## In2NpO6 (P42/mnm)
r2SCAN meta-GGA results
Np-projected spin moment magnitude from a calculation with spin-orbit coupling: 0.96 μB

## Pb4SnS2Se3 (R-3m)
DFT (PBEsol) results
heat of formation: -0.52 eV atom⁻¹

## Mg2ScSn (P4/mmm), +2.4% biaxial strain in the (001) plane
DFT (PBEsol) results
lowest Γ-point phonon frequency excluding acoustic modes (imaginary reported as negative): 138.1 cm^-1

## Cs5NpS6 (C2/m)
r2SCAN with spin–orbit coupling results
spin splitting ΔE_VB: 0.00 meV
spin-splitting parameter α of the valence band: 0.00 eV Å
magnitude of the conduction-band spin splitting: 0.00 meV
spin-splitting strength α in the conduction band: 0.00 eV Å

## Y6MoO12 (R-3), Y vacancy, in the growth that favours it most
r2SCAN with HSE06 band edges results
remark: further charges may be stable
E_f(q = +1, E_F = E_VBM): 3.72 eV
E_f(q = 0, E_F = E_VBM): 5.56 eV
E_f(q = -1, E_F = E_VBM): 7.00 eV
E_f(q = -2, E_F = E_VBM): 8.45 eV
E_f(q = -3, E_F = E_VBM): 10.14 eV

## Cs2InBiI6 (R3)
r2SCAN meta-GGA results
remark: doubtful
direction-averaged hole mass m_h (harmonic mean): 0.090 m_e

## Y2ZnIn3 (Fmmm)
r2SCAN meta-GGA results
average volume of yttrium atoms by Bader partitioning: 18.0 Å³
average volume of zinc atoms by Bader partitioning: 21.3 Å³
average volume of indium atoms by Bader partitioning: 28.6 Å³

## NaAgHgSiSeTe3 (P1)
DFT (PBEsol) results
G_VRH: 10.38 GPa
Hill-averaged Young's modulus: 26.63 GPa
maximum zone-centre vibrational frequency of the computational cell: 398.8 cm^-1
VRH Poisson's ratio: 0.284
longitudinal acoustic velocity (polycrystalline average): 2.427 km/s
S-wave velocity of the polycrystalline material: 1.334 km/s

## Cd6Se5Te (P31m)
PET-OMAD-S (machine-learned potential) results
heat of formation: -0.53 eV atom⁻¹

## K4Au2SbAs (Amm2)
r2SCAN+rVV10 shifted to the HSE06 gap results
long-wavelength refractive index: 2.70
optical dielectric constant: 7.32
index of refraction at 589 nm: 3.46
long-wavelength Δn: 0.585
birefringence Δn at 589 nm: 1.209
direct optical absorption onset E_onset at 1 μm⁻¹: 1.94 eV

## La4SnTeSe2 (Imma)
r2SCAN+rVV10 results
K_0: 63 GPa

## WMo9 (P4/mmm)
r2SCAN meta-GGA results
bare intraband plasma frequency ħω_p: 7.94 eV
smallest principal value of unscreened ħω_p: 7.68 eV
energy of the lowest plasmon mode: 11.02 eV
total solar absorptance of an opaque surface: 34 %
VLT (10 nm film): 14 %
hyperbolic bandwidth: 0.00 eV

## Na2YBiTe3Se (Pm)
mTASK results
direction-averaged hole mass m_h (harmonic mean): 0.735 m_e

## K2TlRh3F12 (R-3m)
r2SCAN meta-GGA results
3p orbital population per K atom (occupied states): 6.0
occupied K 3p band centre relative to the VBM: -12.09 eV
6s orbital population per Tl atom (occupied states): 1.9
occupied Tl 6s band centre relative to the VBM: -2.32 eV
6p orbital population per Tl atom (occupied states): 0.4
occupied Tl 6p band centre relative to the VBM: -3.86 eV

## Y3Mg3IrPd2 (P-62m)
r2SCAN meta-GGA results
average volume of yttrium atoms by Bader partitioning: 17.0 Å³
average volume of magnesium atoms by Bader partitioning: 7.4 Å³
average volume of iridium atoms by Bader partitioning: 45.0 Å³
average volume of palladium atoms by Bader partitioning: 37.0 Å³

## InGaAs2 (P-4m2), Ge migration by the interstitial mechanism, ordered zinc-blende, charge +2
r2SCAN meta-GGA results
migration energy barrier E_m parallel to the (0 0 1) plane: 1.03 eV
upper bound for the barrier height of long-range 3-D migration: 1.09 eV